[r2SCAN, averaged at 300 K] LiBiTe2 (I41/amd): ⟨m_h*⟩ = 0.41 m_0
[r2SCAN, averaged at 300 K] Li6MoN4 (P4_2/nmc): ⟨m_h*⟩ = 1.70 m_0
[r2SCAN+rVV10, averaged at 300 K] Mn5Se4S (R-3m): ⟨m_h*⟩ = 0.41 m_0
[r2SCAN+rVV10, averaged at 300 K] chromium trichloride (CrCl3) (P6_3/mcm): ⟨m_h*⟩ = 8.07 m_0